First-principles data

Task: estimate the r2SCAN result for V4Ru3Rh [P4/mmm].
Answer: shear modulus 84.0 GPa, Young's modulus 226 GPa, Poisson ratio 0.35, density 9.34 g/cm³, hydrostatic bulk modulus 245 GPa and universal anisotropy index 0.77

Q: What does r2SCAN give for ZrSi2-type LuGe2?
A: The shear modulus is 52.4 GPa, the Young's modulus is 129 GPa, the Poisson ratio is 0.23, the density is 8.88 g/cm³, the hydrostatic bulk modulus is 78.0 GPa and the universal anisotropy index is 0.98.

Q: What does r2SCAN give for Mg2ZnO3 [Immm]?
A: The shear modulus is 111 GPa and the Young's modulus is 274 GPa.

Task: estimate the r2SCAN result for Ta2Co [I4/mcm].
Answer: shear modulus 82.4 GPa, Young's modulus 222 GPa, Poisson ratio 0.34, density 15.2 g/cm³, hydrostatic bulk modulus 237 GPa and universal anisotropy index 0.39